Computed values

CaPt3B [P-6m2]; r2SCAN; ε′(633 nm): -1.0; imaginary dielectric function ε_2(633 nm): 30
Au3 Sb1 [#221]; r2SCAN; ε′(633 nm): -12; imaginary dielectric function ε_2(633 nm): 24